Computed values

## HfO2 [Pca21], Zr on Hf's site next to interstitial O
PBE0 results
binding energy E_b for Zr_Hf× + Oᵢ× -> (Zr_Hf-Oᵢ)× (energy cost of separating the pair): 0.03 eV
binding energy E_b for Zr_Hf× + Oᵢ′′ -> (Zr_Hf-Oᵢ)′′ (energy cost of separating the pair): 0.04 eV

## zinc-blende InP, hydrogen–hydrogen complex (Hᵢ–Hᵢ)
HSE06 results
binding energy E_b for Hᵢ• + Hᵢ• -> (Hᵢ-Hᵢ)•• (energy cost of separating the pair): -0.29 eV
binding energy E_b for Hᵢ′ + Hᵢ• -> (Hᵢ-Hᵢ)× (energy cost of separating the pair): 1.97 eV

## bixbyite In2O3 [Ia-3], Ti on In's site next to a vacancy of In
PBE0 results
remark: the host may rearrange around Ti_In–v_In(+1)
binding energy E_b for Ti_In• + v_In× -> (Ti_In-v_In)• (energy cost of separating the pair): 0.57 eV

## monoclinic ZrO₂, lanthanum–gallium complex (La_Zr–Ga_Zr)
HSE06 results
binding energy E_b for E_F = E_v + E_g/2 (energy cost of separating the pair): 0.29 eV
binding energy E_b for n-type limit, E_F = E_c (energy cost of separating the pair): 0.29 eV

## α-Al₂O₃ [#167], magnesium–calcium complex (Mg_Al–Ca_Al)
PBE0 results
binding energy E_b for Ca_Al× + Mg_Al× -> (Ca_Al-Mg_Al)× (energy cost of separating the pair): 0.93 eV
binding energy E_b for Ca_Al× + Mg_Al′ -> (Ca_Al-Mg_Al)′ (energy cost of separating the pair): 0.33 eV
binding energy E_b for Ca_Al′ + Mg_Al′ -> (Ca_Al-Mg_Al)′′ (energy cost of separating the pair): -0.48 eV

## InGaZnO₄ [#10], vacancy–lithium complex (v_Zn–Li_Zn), alloy in an ordered configuration
HSE06 results
binding energy E_b for Li_Zn′ + v_Zn′ -> (Li_Zn-v_Zn)′′ (energy cost of separating the pair): -0.07 eV
binding energy E_b for Li_Zn′ + v_Zn′′ -> (Li_Zn-v_Zn)′′′ (energy cost of separating the pair): -0.77 eV

## wurtzite BeO [P63mc], B on Be's site next to interstitial H
r²SCAN results
binding energy E_b for B_Be• + Hᵢ• -> (B_Be-Hᵢ)•• (energy cost of separating the pair): -0.68 eV
binding energy E_b for B_Be• + Hᵢ′ -> (B_Be-Hᵢ)× (energy cost of separating the pair): 1.34 eV
binding energy E_b for B_Be′ + Hᵢ′ -> (B_Be-Hᵢ)′′ (energy cost of separating the pair): 0.97 eV

## zincite (ZnO), hydrogen–indium complex (Hᵢ–In_Zn)
HSE06 results
binding energy E_b for p-type limit, E_F = E_v (energy cost of separating the pair): -0.52 eV
binding energy E_b for E_F = E_v + E_g/2 (energy cost of separating the pair): -0.52 eV
binding energy E_b for n-type limit, E_F = E_c (energy cost of separating the pair): -0.37 eV
binding energy E_b for neutral defects (energy cost of separating the pair): -0.37 eV

## alpha-quartz SiO2 [P3221], C on Si's site next to a vacancy of Si
HSE06 results
remark: the host may rearrange around C_Si–v_Si(-1); C_Si–v_Si can rearrange into a lower defect
binding energy E_b for C_Si× + v_Si′ -> (C_Si-v_Si)′ (energy cost of separating the pair): 1.07 eV

## zinc-blende GaAs [F-43m], Si on Ga's site next to Te on As's site
HSE06 results
binding energy E_b for p-type limit, E_F = E_v (energy cost of separating the pair): -0.49 eV
binding energy E_b for E_F = E_v + E_g/2 (energy cost of separating the pair): -0.49 eV
binding energy E_b for n-type limit, E_F = E_c (energy cost of separating the pair): -0.04 eV
binding energy E_b for neutral defects (energy cost of separating the pair): -0.04 eV

## ordered Hf₀.₅Zr₀.₅O₂ [#7], hydrogen–titanium complex (Hᵢ–Ti_Hf), alloy in an ordered configuration
HSE06 results
binding energy E_b for Ti_Hf• + Hᵢ• -> (Ti_Hf-Hᵢ)•• (energy cost of separating the pair): 0.14 eV
binding energy E_b for Ti_Hf× + Hᵢ• -> (Ti_Hf-Hᵢ)• (energy cost of separating the pair): 0.15 eV
binding energy E_b for Ti_Hf′ + Hᵢ• -> (Ti_Hf-Hᵢ)× (energy cost of separating the pair): 0.50 eV
binding energy E_b for Ti_Hf′ + Hᵢ′ -> (Ti_Hf-Hᵢ)′′ (energy cost of separating the pair): 0.01 eV
binding energy E_b for Ti_Hf′′ + Hᵢ′ -> (Ti_Hf-Hᵢ)′′′ (energy cost of separating the pair): -0.02 eV

## 2H-MoS₂ [#194], vacancy–fluorine complex (v_Mo–F_S)
r²SCAN results
binding energy E_b for F_S• + v_Mo′ -> (F_S-v_Mo)× (energy cost of separating the pair): 1.89 eV
binding energy E_b for F_S× + v_Mo′ -> (F_S-v_Mo)′ (energy cost of separating the pair): 2.26 eV
binding energy E_b for F_S× + v_Mo′′ -> (F_S-v_Mo)′′ (energy cost of separating the pair): 2.10 eV